DFT results

MACE-MPA-0 (machine-learned potential) run on Li2AgAuP4 [P1], 1 + 1 superlattice finished: volume = 17.9 Å³/atom
r2SCAN+U run on Al4O11Pu4 [#6] finished: ΔE_f = -3.35 eV atom⁻¹
DFT (LDA) run on La2CdPtO6 [R-3], -2.4% uniaxial strain along [1-100] finished: computed E_g = 1.63 eV
PET-OMAD-S (machine-learned potential) run on GeSi2Sn [#8], -1.5% uniaxial strain along [010] finished: lowest zone-center optical phonon frequency (negative if imaginary) = 36.82 1/cm
r2SCAN+rVV10 with HSE06 band edges run on PtSe4Te [#12], tellurium-site niobium finished: unpaired-spin count for q = +1 = 0.00, unpaired-spin count for q = -1 = 2
hybrid DFT (HSE06) run on Mg3MoN4 [#31], +0.75% biaxial strain in the (010) plane finished: longest Mo bond length in the first coordination shell = 1.861 Å, ε_⊥ (normal to the (010) plane) = -0.651 %
DFT-PBEsol run on Pd5Sn [#155], palladium-site lithium (next to 10 Pd and 2 Sn), 1 in 20 finished: near-Fermi-level density of states (DOS, window half-width ≈ 0.4 eV) = 0.690 states/eV per atom
HSE06 + SOC run on MgCrO4 (magnesium chromate) [#12], p-type conduction (remark: The holes are so heavy that they may hop rather than move in bands, which the calculation assumes) finished: absolute Seebeck coefficient S(T = 900 K) at doping level N = 1e+18 cm⁻³ = 831 uV/K, absolute Seebeck coefficient S(T = 900 K) at doping level N = 1e+19 cm⁻³ = 633 uV/K, absolute Seebeck coefficient S(T = 900 K) at doping level N = 1e+20 cm⁻³ = 434 uV/K, absolute Seebeck coefficient S(T = 900 K) at doping level N = 1e+21 cm⁻³ = 235 uV/K
hybrid DFT (HSE06) run on AsHf6Sn2 [#189] finished: volume = 21.0 Å³/atom
r2SCAN + SOC run on BeGeSb2 [#122], p-type conduction (remark: The undoped crystal's own electrons and holes change the coefficient by 10 μV/K or more up to 10¹⁹ per cm³ at 300 K, up to 10¹⁹ at 600 K and up to 10²⁰ at 900 K, and the second set's often at heavier doping and lower temperature too. Those values hang on the gap, and on giving electrons and holes the same relaxation time. r2SCAN usually makes a gap too narrow. HSE06 gives these bands a gap of 0.36 eV) finished: absolute Seebeck coefficient S(T = 300 K) at doping level N = 1e+18 cm⁻³ = 50 uV/K, absolute Seebeck coefficient S(T = 300 K) at doping level N = 1e+19 cm⁻³ = 150 uV/K, absolute Seebeck coefficient S(T = 300 K) at doping level N = 1e+20 cm⁻³ = 65 uV/K
DFT (r2SCAN) run on BaIrO5 [#2] finished: average atomic basin volume of barium from Bader analysis = 22.5 Å^3, average atomic basin volume of iridium from Bader analysis = 9.7 Å^3, average atomic basin volume of oxygen from Bader analysis = 12.9 Å^3
DFT-PBEsol run on S4SnZn3 [#123] finished: lowest zone-center optical phonon frequency (negative if imaginary) = -89.74 1/cm
hybrid DFT (HSE06) run on Cd4Hg2S3Se3 [#156] finished: volume = 27.4 Å³/atom
r2SCAN+rVV10 run on C12H10Br3N3O2 [#2] finished: CBM effective mass = 4.20 m0
DFT-PBEsol run on SbSnTi (011) [#70] finished: workfunction = 4.24 eV
r2SCAN+rVV10 shifted to the HSE06 gap run on Na2CeAcS4 [P2/m] finished: refractive index along a* (λ = 589 nm) = 2.02, RI at 589 nm (along b) = 2.13, index of refraction for c-polarized light (589 nm) = 2.13
DFT (r2SCAN) run on CdMg3Zn2O6 [Cm] finished: energy of mixing ΔE_mix (reference states: CdZn5O6 and CdMg5O6, both in space group Cm) = -4.657 meV/atom
MACE-MPA-0 (machine-learned potential) run on Cu2Al3 [P-3m1] finished: volume = 14.8 Å³/atom
r2SCAN with HSE06 band edges run on CdZnTe2(110) with a Nb3Au2 overlayer (remark: this method failed its lab check) finished: n-type Schottky barrier height = 0.84 eV, p-type Schottky barrier height = 0.64 eV
r2SCAN+rVV10 run on Ba5Br5Ga [#12] finished: shortest Ba–Ga bond length = 3.22 Å, shortest Ba–Br bond length = 3.32 Å
the study of adsorption in the RPA (on RPBE's orbitals and structures) run on N3Sc2Zr (101) [#71] finished: ΔE_RPA(top − best non-top site) for CO = 0.12 eV
r2SCAN+U run on CrO6Sr2Zr [#87] finished: shortest Cr–O bond length = 1.89 Å, shortest Zr–O bond length = 2.07 Å, shortest Sr–O bond length = 2.63 Å
r2SCAN+rVV10 run on La6MnSb15 [Imm2] finished: average atomic basin volume of lanthanum from Bader analysis = 23.6 Å^3, average atomic basin volume of manganese from Bader analysis = 14.2 Å^3, average atomic basin volume of antimony from Bader analysis = 33.7 Å^3
DFT (r2SCAN) run on Al8CaRh2 [#55] finished: Rh 4d orbital occupancy per atom = 8.5, centroid of the occupied Rh 4d PDOS (E_F = 0) = -3.72 eV, Al 3p orbital occupancy per atom = 2.2, centroid of the occupied Al 3p PDOS (E_F = 0) = -3.71 eV
DFT (r2SCAN) run on LaMgZn2 [Fm-3m], (111) surface, ending in Mg over Zn finished: workfunction = 3.65 eV
DFT (r2SCAN) run on CeNSb [#129] finished: N quadrupolar coupling magnitude = 0.315 MHz, highest zero-field quadrupole resonance frequency of the N nuclei = 0.236 MHz
DFT (r2SCAN) run on AsFeMnRu [#216] finished: fractional change in magnetic moment per fractional change in volume = 1.18, hydrostatic bulk modulus = 170 GPa
DFT-PBEsol run on MgS2Zn [#156] (remark: without LO-TO splitting) finished: highest phonon wavenumber at q = 0 (without LO–TO splitting) = 364 1/cm
DFT (r2SCAN) run on Ge3HfRh3Sc2 [#38] finished: imaginary part of the dielectric constant due to interband transitions at 0.5 eV = 24, imaginary part of the dielectric constant due to interband transitions at 0.75 eV = 19, imaginary part of the dielectric constant due to interband transitions at 1 eV = 21, imaginary part of the dielectric constant due to interband transitions at 1.25 eV = 22, imaginary part of the dielectric constant due to interband transitions at 1.5 eV = 21, imaginary part of the dielectric constant due to interband transitions at 2 eV = 14
DFT (r2SCAN) run on Ca2PtRhZn [#44] (remark: metallic, and in good metals electrons carry most of the heat) finished: Pugh's ratio B/G = 2.40, speed of longitudinal sound waves = 4.28 km/s, transverse acoustic velocity = 2.22 km/s, average elastic wave velocity v_m = 2.48 km/s, Debye characteristic temperature = 270 K, minimum lattice thermal conductivity κ_min = 0.65 W m⁻¹ K⁻¹
DFT (r2SCAN) run on Cr3NiO24S6 (10-11) [#146], outermost layer O, subsurface CrO finished: workfunction = 7.19 eV
DFT (r2SCAN) run on FeH3 (iron trihydride) [#221] finished: spectral position of the reflectivity minimum = 490 nm, reflectance at the local minimum of the reflection spectrum = 36 %